ilmenite-type MgSnO₃ [R-3], Sn-site vacancy by r²SCAN with HSE06 band edges → transition level above valence band (-3/-4) 4.09 eV, transition level below conduction band (-3/-4) 0.43 eV